Simulation summary

When Rb8HBr3Cl4 in #166 is calculated with r2SCAN+rVV10, the Rb–H nearest-neighbor distance is 3.25 angstrom, the Rb–Cl nearest-neighbor distance is 3.26 angstrom and the Rb–Br nearest-neighbor distance is 3.37 angstrom.